Crystal, Symmetry, System, Theory, Remark, Result
barium zirconium borate, "R3̄c, #167", "temperature: 300, mass of: Zr, mass: 178.5", "Boltzmann equation in the hybrid HSE06, with Zr's mass set to 178.5", -, "orientationally averaged κ_ph at room temperature from the BTE with HSE06 force constants and an artificial mass for one element 2.20 W/(m·K); phonon thermal conductivity κ_ph in the best heat-conducting direction at room temperature from HSE06 Boltzmann transport, with the mass of one atomic species altered 2.37 W/(m·K); HSE06 Boltzmann-transport lattice thermal conductivity κ_l along the poorest-conducting direction at room temperature after mass substitution on one element 1.85 W/(m·K); ratio of maximum to minimum directional lattice thermal conductivity at room temperature from the Boltzmann transport equation with HSE06 and a modified atomic mass for one element 1.28; HSE06-BTE mean phonon thermal conductivity κ_ph at room temperature with no isotope disorder and the mass of one element substituted 2.23 W/(m·K); mean relative phonon linewidth at room temperature (BTE, HSE06, one element's mass changed) 3.51 %"
CuPtO2, Pmna, "temperature: 300, mass of: Pt, mass: 106.4", "Boltzmann equation in the hybrid HSE06, with Pt's mass set to 106.4", without scattering by spins, "orientationally averaged κ_ph at room temperature from the BTE with HSE06 force constants and an artificial mass for one element 65.51 W/(m·K); phonon thermal conductivity κ_ph in the best heat-conducting direction at room temperature from HSE06 Boltzmann transport, with the mass of one atomic species altered 68.68 W/(m·K); HSE06 Boltzmann-transport lattice thermal conductivity κ_l along the poorest-conducting direction at room temperature after mass substitution on one element 61.59 W/(m·K); ratio of maximum to minimum directional lattice thermal conductivity at room temperature from the Boltzmann transport equation with HSE06 and a modified atomic mass for one element 1.12; HSE06-BTE mean phonon thermal conductivity κ_ph at room temperature with no isotope disorder and the mass of one element substituted 67.21 W/(m·K); lattice thermal conductivity along the a axis at room temperature from the Boltzmann transport equation using HSE06, with the mass of one element altered 66.27 W/(m·K)"